Calculated properties

AlO4P (space group P21, No. 4) / r²SCAN / NLO coefficient d_powder 0.16 pm/V / max. d_SHG (all polarizations parallel) 0.26 pm/V / Miller's rule coefficient Δ 0.121 pm/V
Rb2TeSe2 (space group Cmc21) / r²SCAN / NLO coefficient d_powder 324 pm/V / max. d_SHG (all polarizations parallel) 540 pm/V / Miller's rule coefficient Δ 2.064 pm/V
AsS2Te (space group P1, No. 1) / r²SCAN / NLO coefficient d_powder 37.7 pm/V / max. d_SHG (all polarizations parallel) 75.9 pm/V / Miller's rule coefficient Δ 0.119 pm/V
MoO3 (space group Pna21, No. 33) / r²SCAN / NLO coefficient d_powder 4.66 pm/V / max. d_SHG (all polarizations parallel) 11.4 pm/V / Miller's rule coefficient Δ 0.059 pm/V